Calculated properties

- Li₃MnAl₃O₈ [R-3m, no. 166]: r²SCANh largest local moment 2.57 μB, saturation magnetization 0.00 T, ferromagnetic stabilization energy relative to the lowest competing magnetic order -3 meV per magnetic atom
- Mn₃Co₃Si₂ [R3m, no. 160]: r2SCAN meta-GGA absorptive part of the interband relative permittivity at 3 eV 21, absorptive part of the interband relative permittivity at 5 eV 10
- BaLaSe₂F [P4/nmm, no. 129]: r²SCAN+rVV10 K0 51 GPa
- amorphous arsenic-selenium-sulfur (13 at.% As, 58 at.% Se and 29 at.% S): r²SCAN+rVV10 (remark: a learned potential made the glass) phonon heat capacity Cv(100 K) in the harmonic approximation 0.252 J/g·K, phonon heat capacity Cv(150 K) in the harmonic approximation 0.304 J/g·K, phonon heat capacity Cv(200 K) in the harmonic approximation 0.332 J/g·K, phonon heat capacity Cv(250 K) in the harmonic approximation 0.348 J/g·K, phonon heat capacity Cv(300 K) in the harmonic approximation 0.358 J/g·K, phonon heat capacity Cv(400 K) in the harmonic approximation 0.369 J/g·K